crystal	symmetry	case	method	remark	result
Lu6Mn23	Fm-3m, no. 225	-	r2SCAN	-	log moment slope with log volume 0.69; hydrostatic bulk modulus 71.6 GPa
Sc2CrRu3	P63/mmc, no. 194	-	r2SCAN	-	field gradient Vzz (Sc) 0.11 ×10²¹ V/m²; field gradient's asymmetry (Sc) 0.00; quadrupole coupling size (Sc) 0.581 MHz; highest NQR line (Sc) 0.124 MHz; field gradient Vzz (Cr) -3.17 ×10²¹ V/m²; field gradient's asymmetry (Cr) 0.00
Ba2NiCuP2	P-6m2, no. 187	neutral vacancy on the Ba sublattice (V(Ba)), Ba-rich conditions	r2SCAN	-	unrelaxed formation energy 3.69 eV
LaAgSb2O5	P-1	-	r²SCAN+rVV10	-	formation energy -1.96 eV per atom
alpha-BaTi(PO4)2	-	-	r2SCAN	-	mean Bader basin volume (Ba) 25.1 Å³; mean Bader basin volume (Ti) 6.7 Å³; mean Bader basin volume (P) 2.8 Å³; mean Bader basin volume (O) 15.8 Å³
GeO	Pbcm	-	r²SCAN + spin-orbit coupling	-	valence spin splitting 0.00 meV; valence spin splitting coefficient α 0.00 eV Å; conduction spin splitting 0.00 meV; conduction spin splitting coefficient α 0.00 eV Å
GaAlO3	R3c, no. 161	-	r2SCAN	-	shear modulus 132 GPa; Young's modulus 336 GPa
MnAlSi	I4mm, no. 107	Sb-on-Si substitution (Sb(Si))	r²SCAN with HSE06 band edges	further charges may be stable	zero phonon line (hole capture at charge 0) 1.48 eV; relaxation energy (hole capture at charge 0) 0.17 eV; mean phonon energy (hole capture at charge 0) 41 meV; lower bound on the Huang Rhys factor (hole capture at charge 0) 4.1; classical barrier to nonradiative capture (hole capture at charge 0) 2.52 eV; emission peak if radiative (hole capture at charge 0) 1.31 eV
CaRu2O6	Pnma, no. 62	evaluated at temperature T = 300 K	r2SCAN	-	lattice thermal conductivity within one 100 nm grain (a) 4.2 W/(m K); lattice thermal conductivity within one 100 nm grain (b) 6.9 W/(m K); lattice thermal conductivity within one 100 nm grain (c) 4.1 W/(m K)
Na4LiBiO5	C2/m, no. 12	-	HSE06	-	computed least direct gap 2.61 eV; computed band gap with spin-orbit coupling 2.50 eV; computed least direct gap with spin-orbit coupling 2.64 eV
BaCaAu2In2	P-3m1	-	r2SCAN	-	states at Fermi level with spin-orbit coupling 0.78 per eV per atom
Au2GaAl6	Immm	-	r2SCAN	-	bulk modulus 103 GPa
Sn2GeI6	Fdd2	-	r²SCAN+rVV10	-	net magnetic moment 0.00 μB per atom
ordered Hf0.75Zr0.25O2	P-1, no. 2	interstitial Zr (Zr(i))	r²SCAN with HSE06 band edges	further charges may be stable	unpaired electrons (charge +4) 0.00; unpaired electrons (charge +3) 1; unpaired electrons (charge +2) 0.00; unpaired electrons (charge +1) 1; unpaired electrons (charge 0) 0.00; unpaired electrons (charge -2) 0.00
Sr0.75Ca2.25SiO	Pnma, no. 62	chemically disordered alloy	r²SCAN+rVV10	-	formation energy -1.62 eV per atom
Sr12Bi5P2	C2/m, no. 12	-	r²SCAN+rVV10	-	formation energy -1.02 eV per atom
Rb2AuCd	R3m, no. 160	-	r²SCAN+rVV10	-	net magnetic moment 0.00 μB per atom
BaTiOF4	Pbcm, no. 57	-	r²SCAN with independent particles and HSE06's gap, where absorption reaches 1 per μm	-	photon energy at which absorption reaches 1 per μm 5.19 eV
sulvanite-type Cu3NbTe4	-	H interstitial (H(i))	r²SCAN+rVV10 with HSE06 band edges	-	transition level above valence band (+1/0) 0.59 eV; transition level below conduction band (+1/0) 0.93 eV; transition level above valence band (0/-1) 0.89 eV; transition level below conduction band (0/-1) 0.63 eV
SrLaNb2O8	I-4, no. 82	-	r2SCAN	-	log moment slope with log volume 0.19; hydrostatic bulk modulus 89.1 GPa
Au5In4Ge	P1	-	r2SCAN	-	states at the Fermi level per eV per atom of its element (Au 5d) 0.079; states at the Fermi level per eV per atom of its element (In 5s) 0.13; states at the Fermi level per eV per atom of its element (In 5p) 0.33; states at the Fermi level per eV per atom of its element (Ge 4s) 0.062; states at the Fermi level per eV per atom of its element (Ge 4p) 0.47
MnNbTe5	Cmcm, no. 63	-	r²SCAN+rVV10	-	sizes of spin moments (with spin-orbit coupling, Mn) 3.55 μB
BaCa2O3	P-3m1, no. 164	-	HSE06	-	computed least direct gap 4.07 eV
CsMnCmSe3	Cmcm, no. 63	-	r²SCAN+rVV10	-	sizes of spin moments (with spin-orbit coupling, Mn) 4.14 μB; sizes of spin moments (with spin-orbit coupling, Cm) 6.57 μB